DFT results

[r2SCAN+rVV10] triclinic LiHSO4 (No. 1): unit cell volume = 85.96 Å³, number of formula units Z = 1
[r²SCAN] cubic RuAl3Ti4 (No. 229) (remark: doubtful): unit cell volume (Z = 2) = 249.7 Å³
[r2SCAN+rVV10] monoclinic Y2C2HCl (No. 8): unit cell volume (Z = 2) = 193.9 Å³
[r²SCAN] monoclinic K2PO4 (No. 14): unit cell volume (Z = 4) = 434.8 Å³
[LAK] Sn2Ge3Pb3 (P3m1): unit cell volume (Z = 1) = 284.1 Å³
[PET-MAD-S 1.6+D3(BJ) (machine-learned potential)] monoclinic GaIn4PSb4 (No. 8): unit cell volume = 623.1 Å³, number of atoms in the cell = 20, volume per atom = 31.15 Å³
[GGA-PBEsol] hexagonal Pt2AcLaSi2 (No. 187): unit cell volume (Z = 1) = 135.0 Å³
[r²SCAN] orthorhombic ScTlO2 (No. 59): unit cell volume = 133.7 Å³, number of formula units Z = 2
[r²SCAN] rhombohedral Al4Ca2SrO9 (No. 155): unit cell volume (hexagonal axes, 48 atoms) = 507.8 Å³, volume per atom = 10.58 Å³
[r²SCAN] rock-salt YN: unit cell volume (8 atoms) = 117.4 Å³, volume per atom = 14.67 Å³
[r2SCAN-L] β-MoB2 (No. 166): unit cell volume (hexagonal axes) = 165.2 Å³, number of formula units Z = 6
[r²SCAN] monoclinic Al3Zn (No. 12): unit cell volume = 125.2 Å³, number of formula units Z = 2, volume per atom = 15.65 Å³